Task: estimate the r²SCAN+rVV10 result for Cl6Cs2HgNi in Fm-3m, #225.
Answer: unit cell volume 1046 Å³, number of formula units Z 4 and volume per atom 26.16 Å³

Q: What does EAM (force field) give for L12 Cu3Pt?
A: The unit cell volume (4 atoms) is 47.19 Å³.